Calculated properties

Formula & Symmetry & System & experiment & Method & Remark & Result \\
\hline
Si2B11P & Cm & - & - & r2SCAN meta-GGA & - & magnetization M 0.00 μ_B/atom \\
TiW2NbSe8 & P-6m2 & In substituting for W, 25% In & - & r2SCAN meta-GGA & - & density of states within about 0.4 eV of the Fermi energy 0.379 states/eV per atom \\
La4CoPd3 & Pmm2 & - & - & r2SCAN meta-GGA & - & ΔHf -0.60 eV atom⁻¹ \\
SrBr2 & P4/n & - & - & r2SCAN meta-GGA & - & energy of the next band above the CBM at the same k-point, relative to the CBM 0.58 eV; minimum energy spacing between the highest and second-highest valence bands near the band edge 0.00 eV; lowest hole effective mass in any crystal direction 1.88 m₀; mh* along the heaviest direction 7.30 m₀; splitting between the spin-up and spin-down valence band maxima 0.00 eV; energy separation to the next band at the valence band maximum 0.09 eV \\
BaMg2(PO4)2 & R-3 & electrons & - & r2SCAN+SOC & - & Seebeck coefficient S at T = 900 K and doping concentration 1e+18 cm⁻³ -532 μV/K; Seebeck coefficient S at T = 900 K and doping concentration 1e+19 cm⁻³ -335 μV/K; Seebeck coefficient S at T = 900 K and doping concentration 1e+20 cm⁻³ -154 μV/K \\
interface of β-Ga1.75Al0.25O3 with β-Ga1.25Al0.75O3 (substrate: β-Ga1.75Al0.25O3(010)) & - & - & - & a dielectric-dependent hybrid+SOC & this method failed a lab check: barrier for holes & VBO (β-Ga1.75Al0.25O3 − β-Ga1.25Al0.75O3) 0.004 eV \\
AsF4 & P1 & at 1.5 GPa & - & SOGGA & - & calculated band-gap energy 4.27 eV \\
SrCaInGa & F-43m & - & - & r2SCAN meta-GGA & - & reflectivity at 450 nm 59 %; reflectivity at 550 nm 54 %; reflectivity at 633 nm 71 %; reflectivity at 650 nm 72 % \\
CsLi2I2Cl & Cmcm & - & - & r2SCAN+rVV10 & - & electric field gradient Vzz at Cs 3.96 ×10²¹ V/m²; ηQ(Cs) 0.02; magnitude of CQ(Cs) 0.328 MHz; frequency of the uppermost Cs NQR line 0.070 MHz; electric field gradient Vzz at Li 0.044 ×10²¹ V/m²; ηQ(Li) 0.37 \\
Hf4CN3 & Cmmm & on the lattice of Ti4CN3 & - & r2SCAN meta-GGA & - & electron-phonon coupling constant λ 0.446; mean free path of electrons at 300 K 12.51 nm \\
FePdSnGeS4 & P1 & - & - & r2SCAN+rVV10 & - & calculated band-gap energy 0.24 eV \\
Sr2Au6Ge3 & P-62m & - & - & r2SCAN meta-GGA & - & cell volume per atom 21.8 Å3/atom \\
B20 RuGe & - & electrons & - & HSE06+SOC & - & Seebeck coefficient S at T = 600 K and doping concentration 1e+18 cm⁻³ 9 μV/K; Seebeck coefficient S at T = 600 K and doping concentration 1e+19 cm⁻³ -315 μV/K; Seebeck coefficient S at T = 600 K and doping concentration 1e+20 cm⁻³ -424 μV/K; Seebeck coefficient S at T = 600 K and doping concentration 1e+21 cm⁻³ -232 μV/K \\
Ba3Si & Pnma & - & - & r2SCAN+rVV10 & - & product of resistivity and electron mean free path along the least favourable axis 192 ×10⁻¹⁶ Ω m² \\
MgB2C2 & Pnnm & - & - & r2SCAN meta-GGA & - & shear modulus G 127 GPa; Young's modulus (Y) 296 GPa; Poisson's ratio 0.16; density 2.53 g/cc; bulk modulus under hydrostatic loading 123 GPa; universal anisotropy index A^U 3.3 \\
non-crystalline Zr23Si8.7Hf1.7O66.7 & - & - & - & r2SCAN+rVV10 & a learned potential made the glass; this method failed its lab check; its conductivities tend to be low & κAF(100 K) 0.434 W/mK; κAF(150 K) 0.609 W/mK; κAF(200 K) 0.733 W/mK; κAF(250 K) 0.822 W/mK; κAF(400 K) 0.965 W/mK; κAF(500 K) 1.01 W/mK \\
Nb4ZnSnC2 & P-6m2 & - & - & r2SCAN meta-GGA & - & product of resistivity and electron mean free path along the least favourable axis 17.5 ×10⁻¹⁶ Ω m² \\
non-crystalline germanium-silicon-tellurium-selenium (27 at.% Ge, 5 at.% Si, 21 at.% Te and 47 at.% Se) & - & - & - & r2SCAN+rVV10 & a learned potential made the glass & constant-volume specific heat (harmonic approximation, 500 K) 0.287 J/(g K); constant-volume specific heat (harmonic approximation, 600 K) 0.289 J/(g K) \\
PbSnSe2 & - & sheet, two layers, turned 180°, Pb over Se & - & HISS & - & calculated band-gap energy 0.00 eV \\
MnAg4ZnAl2 & P4/mmm & - & - & DFT (PBEsol) & - & ΔHf -0.01 eV atom⁻¹ \\
Cu8Bi & P-31m & no spin & - & optB86b-vdW & - & ΔHf 0.16 eV atom⁻¹ \\
Nb2MoSb & Ama2 & - & - & r2SCAN meta-GGA & - & single-crystal elastic constant C44 131 GPa; single-crystal elastic constant C55 89.5 GPa; single-crystal elastic constant C66 90.6 GPa \\
LaPdP & P63/mmc & - & a = 4.269, c = 7.909 Å (Ni2In type) & r2SCAN meta-GGA & - & unit cell dimension a 4.280 angstrom; c-axis length 7.994 angstrom; density 7.237 g/cc; mean nearest-neighbor separation 2.707 angstrom; minimum distance between any two atoms 2.471 angstrom \\
Rb2U2SnTe6 & C2/m & - & - & r2SCAN+rVV10 & - & ΔHf -0.98 eV atom⁻¹ \\